We ran r2SCAN on PbCu3O4 (space group Pc) and found that its net moment is 0.21 μB per atom.
We ran r²SCAN, for the best-conducting or the mean polarisation on kagome Sn2Fe3 (remark: above a zero of ε1 at 3.04 eV that is too damped to count) and found that its energy of the lowest plasmon for the best-conducting or the mean polarisation is 15.73 eV.
When Mg3Se2Te (space group Imm2) is calculated with AM05 (remark: without LO-TO splitting), the top optical phonon is 287 cm⁻¹.
When AgCr3O9 (space group C2221) is calculated with r²SCAN+U, the plasma frequency is 0.57 eV, the rms Fermi velocity is 0.96 ×10⁵ m/s, the resistivity times mean free path is 165 ×10⁻¹⁶ Ω m², the lowest plasma frequency is 0.52 eV, the highest plasma frequency is 0.62 eV and the resistivity times mean free path along best axis is 136 ×10⁻¹⁶ Ω m².
We ran r2SCAN on neutral V(Te) in indium tellurate (In2TeO6) (space group P321) (Wyckoff position 2d (1/3, 2/3, 0.49), Te-rich conditions) and found that its change of net moment is 0.0 μB.
We ran r²SCAN with spin–orbit coupling on p-type transport in Zn3SeS2 (space group Cc) and found that its Seebeck coefficient at 300 K (doping 1e+18 per cm³) is 526 μV/K, its Seebeck coefficient at 300 K (doping 1e+19 per cm³) is 332 μV/K, its Seebeck coefficient at 300 K (doping 1e+20 per cm³) is 164 μV/K and its Seebeck coefficient at 300 K (doping 1e+21 per cm³) is 66 μV/K.
When NpSm3Cs3S8 (space group R-3m) is calculated with HSE06 (remark: 4f levels left out), the calculated band gap is 2.89 eV.
When the β-(AlxGa1−x)2O3 (x = 0.25)/β-Al0.25In0.25Ga1.5O3 heterojunction on β-Ga2O3(010) is calculated with a dielectric-dependent hybrid with spin–orbit coupling (remark: this method failed a lab check: barrier for holes), the hole barrier from the first layer into the second is 0.0453 eV.
We ran PET-OMat-S (machine-learned potential) on TaSiP (space group P4/nmm) and found that its lowest optical phonon at the zone centre (negative if imaginary) is 117.7 cm⁻¹.
When Ag2CuIn2 (space group C2/m) (-1.5% biaxial strain in the (010) plane) is calculated with r2SCAN, the lattice constant a is 10.73 Å, the lattice constant b is 3.068 Å, the lattice constant c is 7.136 Å, the density is 9.187 g/cm³, the mean distance to the nearest neighbour is 2.679 Å and the shortest distance from Cu to its first shell of neighbours is 2.660 Å.
We ran r²SCAN+rVV10 on NdRbTe4 (space group P4/nbm) and found that its rms displacement along one axis at 298 K (Rb) is 0.156 Å, its rms displacement along one axis at 298 K (Nd) is 0.112 Å and its rms displacement along one axis at 298 K (Te) is 0.122 Å.
We ran r²SCAN+rVV10 on NpK2Br6 (space group P-31m) and found that its sizes of spin moments (with spin-orbit coupling, Np) is 2.82 μB and its net spin moment (with spin-orbit coupling) is 2.88 μB per formula unit.
We ran LDA on GaInTi4 (space group C2/m) (remark: doubtful: the average over energy may be far from the value at the Fermi level itself, and can even change the other way) and found that its density of states within about 0.2 eV of the Fermi level is 0.929 states/eV per atom.
We ran r2SCAN on Pa3AcRb4O12 (space group Im-3m) and found that its volume is 17.8 Å³ per atom.
We ran r2SCAN on Y2As4O9 (space group P-1) and found that its electron density of states mass is 2.3 m_e, its effective density of conduction states at 300 K is 8.6e+19 per cm³, its distance to the next conduction band is 0.28 eV, its hole mass is 2.0 m_e, its hole density of states mass is 3.7 m_e and its effective density of valence states at 300 K is 1.8e+20 per cm³.
When barium metatantalate (BaTa2O6) (space group P4/mmm) (same cell size and shape as SrTa2O6) is calculated with PBEsol (remark: without LO-TO splitting), the top optical phonon is 936 cm⁻¹.
We ran r2SCAN on neutral V(Mn) in manganese silicon nitride (MnSiN2) (space group Pna2_1) (Mn-rich conditions) and found that its unrelaxed formation energy is 4.46 eV.
We ran r²SCAN with spin–orbit coupling on Sr2MnPd3Ge4 (space group P-4m2) and found that its spin magnetisation is 0.21 T.
When Sn2V6YGe4 (space group P6/mmm) is calculated with r2SCAN, the states at Fermi level with spin-orbit coupling is 0.27 per eV per atom.
When In4HgBr4 (space group C2/m) is calculated with r²SCAN+rVV10, the energy above hull is 84 meV/atom, the cohesive energy is 2.49 eV/atom, the density is 5.37 g/cm³ and the formation energy with spin-orbit coupling is -0.562 eV/atom.
We ran r2SCAN on a (0 1 0) slab of ZrSc3N4 (space group Cmmm) (outermost layer Sc2N2, subsurface ScZrN2 and, on the other side, outermost layer ScZrN2, subsurface Sc2N2) and found that its mean surface energy is 1.47 J/m² and its mean tensile surface stress averaged over directions is 3.0 N/m.
We ran r2SCAN on InPtTi (space group P-62m) and found that its plasma frequency is 2.51 eV, its rms Fermi velocity is 4.64 ×10⁵ m/s, its resistivity times mean free path is 38.2 ×10⁻¹⁶ Ω m², its lowest plasma frequency is 0.35 eV, its highest plasma frequency is 4.33 eV and its resistivity times mean free path along best axis is 13.0 ×10⁻¹⁶ Ω m².
When NbFrF6 (space group P4_2/mcm) is calculated with r2SCAN, the mean Bader basin volume (Fr) is 42.8 Å³, the mean Bader basin volume (Nb) is 8.5 Å³ and the mean Bader basin volume (F) is 17.9 Å³.
When a SiO2(001) [I-42d]/Cu(100) [Fm-3m] stack is calculated with r²SCAN+rVV10 (remark: this method missed its lab check), the static permittivity of the film's bulk crystal along the normal is 4.02 and the electronic permittivity of the film's bulk crystal along the normal is 2.21.